Computed values

compound, symmetry, method, result
francium cadmium sulfide Fr2CdS2, "Ibam, no. 72", r2SCAN+rVV10, electron mass parallel to the c-axis 0.23 m₀; electron mass parallel to the a-axis 0.25 m₀; electron effective mass along the b axis 0.28 m₀
FePCl8, "Pbcm, no. 57", r2SCAN+U+rVV10, electron mass parallel to the a-axis 15 m₀
rubidium cobalt protactinium oxide Rb3Co2PaO6, "C2/m, no. 12", r2SCAN+U, electron effective mass at 6° from the a axis 5.6 m₀; electron effective mass along the b axis 7.3 m₀; electron effective mass at 6° from the normal to the ab plane 25 m₀
C16H28CuN2O10S4, P-1, r2SCAN+rVV10, electron effective mass at 8° from the a axis 0.85 m₀; me* at 19° from the (010) plane normal 2.6 m₀
barium yttrium iron oxide Ba3YFe2O9, "P3m1, no. 156", r2SCAN+U, mn* parallel to the (001) plane 5.4 m₀
cadmium palladium oxide CdPdO3, "R-3, no. 148", r²SCAN, mn* parallel to the (001) plane 2.0 m₀; electron mass parallel to the c-axis 1.3 m₀
CsLaGeS4, P21/m, r2SCAN+rVV10, electron effective mass along the b axis 0.52 m₀; electron effective mass at 13° from the a axis 1.2 m₀; electron effective mass at 13° from the normal to the ab plane 6.3 m₀
C8H9F8N4NiP, C2/c, r2SCAN+rVV10, electron effective mass along the b axis 4.0 m₀; effective mass mn* for electrons 6° away from [101] 26 m₀